Compound  Space group  Functional  Result
La3Ag2In intermetallic  P4/mmm, tetragonal  r2SCAN  La-5d N(EF) per eV per La atom 1.29; La-4f N(EF) per eV per La atom 0.11; Ag-4d N(EF) per eV per Ag atom 0.081; In-5s N(EF) per eV per In atom 0.044; In-5p N(EF) per eV per In atom 0.33
SrMg4In8 intermetallic  I4/mmm, tetragonal  r2SCAN  Vzz(Sr) 1.45 ×10²¹ V/m²; electric field gradient asymmetry η at the strontium nucleus 0.00; magnitude of CQ(Sr) 10.7 MHz; highest nuclear quadrupole resonance frequency of strontium 1.78 MHz; Vzz(Mg) -0.27 ×10²¹ V/m²; electric field gradient asymmetry η at the magnesium nucleus 0.52
silver indium hafnium telluride (AgInHfTe3)  Cmcm, orthorhombic  r2SCAN shifted to the HSE06 gap+SOC  static refractive index n(0) 4.48; ε∞ 20.0; real refractive index (589 nm) 4.30; static electronic birefringence 0.898; 589 nm birefringence 0.447; photon energy hν at the 1 per micron onset of direct absorption 0.39 eV
barium palladium gallium germanide (Ba2Pd3Ga4Ge)  P-4m2, tetragonal  r2SCAN  mean atoms-in-molecules (AIM) basin volume for Ba 25.1 Å^3; mean atoms-in-molecules (AIM) basin volume for Pd 23.6 Å^3; mean atoms-in-molecules (AIM) basin volume for Ga 18.0 Å^3; mean atoms-in-molecules (AIM) basin volume for Ge 22.5 Å^3